Calculations on Al31Bi2Sb15As16 [P1, #1] with HSEsol yield a cell volume V of 1647 Å³ and a number of atoms in the cell of 64.
Calculations on cristobalite-like boron phosphate with r2SCAN yield a unit-cell volume (Z = 2) of 126.1 Å³ and a volume per atom of 10.51 Å³.
Calculations on AsNbO4 [Pna21, #33] with PBEsol yield a conventional cell volume (Z = 4) of 314.9 Å³.
Calculations on Sc5Pt4Ge6 [Immm] with r2SCAN yield a unit cell volume of 525.3 Å³ and a number of atoms in the cell of 30.
Calculations on half-Heusler ScPdBi with r2SCAN yield a unit-cell volume of 270.7 Å³ and a number of formula units Z of 4.
Calculations on ScHfCo2In [Cmmm, #65] with MACE-MPA-0 (machine-learned potential) yield a unit cell volume of 334.8 Å³ and a number of atoms in the cell of 20.
Calculations on cubic gallium nitride with revPBE yield a volume of the unit cell of 98.77 Å³ and a number of atoms in the cell of 8.
Calculations on marcasite-type ruthenium ditelluride with PBEsol yield a unit cell volume (Z = 2) of 136.5 Å³ and a volume per atom of 22.76 Å³.
Calculations on fluorite-type AuIn2 with PET-OMat-S (machine-learned potential) yield a unit cell volume of 293.6 Å³ and a number of atoms in the cell of 12.
With r2SCAN, we obtain for lanthanum monotelluride [P63mc, #186] a unit cell volume of 178.7 Å³ and a number of formula units Z of 2.
With HSE06, we obtain for CdBe3Se4 [Pmn21] a unit cell volume (Z = 2) of 312.6 Å³ and a volume per atom of 19.54 Å³.
With r2SCAN, we obtain for SrCu9Ge4 [I4/mcm, #140] a cell volume V of 801.9 Å³, a number of formula units Z of 4 and a volume per atom of 14.32 Å³.